First-principles data

With r²SCAN+U+rVV10, we obtain for RbCrCl3 (space group No. 15) a net moment of 0.0 μB per atom. Calculations on TaW4CrN6 (space group P-6m2) with MGGAC yield a net moment of 0.3 μB per atom.